[r2SCAN+rVV10] HgMg2Se4Zn in No. 121, at 300 kelvin: lattice thermal conductivity along the a axis within a single 100 nm grain = 1.6 W/m·K, lattice thermal conductivity along the b axis within a single 100 nm grain = 1.6 W/m·K, intragrain lattice thermal conductivity along c for a grain size of 100 nm = 1.1 W/m·K
[DFT (r2SCAN)] Ga2S3SeZn in No. 1, at 600 kelvin: lattice thermal conductivity along the a axis within a single 100 nm grain = 2.8 W/m·K, lattice thermal conductivity along the b axis within a single 100 nm grain = 2.9 W/m·K, intragrain lattice thermal conductivity along c for a grain size of 100 nm = 3.5 W/m·K
[DFT (r2SCAN)] Ca2OTe in No. 129, at 600 kelvin: lattice thermal conductivity along the a axis within a single 100 nm grain = 2.4 W/m·K, lattice thermal conductivity along the b axis within a single 100 nm grain = 2.4 W/m·K, intragrain lattice thermal conductivity along c for a grain size of 100 nm = 1.5 W/m·K
[DFT (r2SCAN)] delafossite AgO2Rh in No. 166, at 600 kelvin: lattice thermal conductivity along the a axis within a single 100 nm grain = 21 W/m·K, lattice thermal conductivity along the b axis within a single 100 nm grain = 21 W/m·K, intragrain lattice thermal conductivity along c for a grain size of 100 nm = 11 W/m·K